DFT results

Crystal; Space group; System; Functional; Result
tetragonal La2Ni4As3P; P-4m2, no. 115; -; r²SCAN; "unscreened plasma energy of free electrons 3.68 eV; least unscreened plasma energy over polarisations 2.78 eV; lowest plasmon 16.15 eV; sunlight absorbed by an opaque piece 48 %; daylight through a 10 nm film 31 %; width of hyperbolic range 0.00 eV"
trigonal Cs3Hg2CdCl9; P-3m1, no. 164; -; r2SCAN+rVV10; "hole mass (in the ab plane) 0.63 m_e; hole mass (along c) 0.65 m_e"
Na6ScTa3Si6O24; P1; (10-1) surface; r²SCAN; surface energy 1.08 J/m2
monoclinic RhSnTe; P2_1/c, no. 14; holes; HSE06 + SOC; "Seebeck coefficient at 300 K (doping 1e+18 per cm³) 392 μV/K; Seebeck coefficient at 300 K (doping 1e+19 per cm³) 215 μV/K; Seebeck coefficient at 300 K (doping 1e+20 per cm³) 115 μV/K; Seebeck coefficient at 300 K (doping 1e+21 per cm³) 49 μV/K"